Computed values

[r2SCAN+rVV10] LaGa2Br5 (C2/c): energy above the ground-state hull = 139 meV/atom, cohesion energy = 3.54 eV atom⁻¹, crystal density = 4.16 g/cm^3
[r2SCAN meta-GGA] ordered KMg0.5Zn0.5P (Ibam): energy above the ground-state hull = 29 meV/atom, cohesion energy = 2.62 eV atom⁻¹, crystal density = 2.70 g/cm^3